O16 Pt7 Te1 (C2/m) / r²SCAN / unit cell volume (48 atoms): 534.7 Å³ / volume per atom: 11.14 Å³